Calculated properties

With r2SCAN+rVV10, we obtain for the interface between tungsten(110) and sodium tantalate (001) (orthorhombic perovskite type) (remark: this method failed a lab check: a work of adhesion's change between two substrates) a work of interfacial separation per unit area of 1.93 J/m^2, a metal–substrate work of adhesion W$_a$ (not exceeding 2σ_metal) of 1.93 J/m^2 and a contact angle of 120 °. With r2SCAN+rVV10, we obtain for Ca$_2$ZnN$_2$(001) on yttrium nitride (100) an interface separation energy of 2.20 J/m^2, a shortest interatomic distance across the interface of 2.39 Å and a potential step due to the interface dipole of -1.87 eV.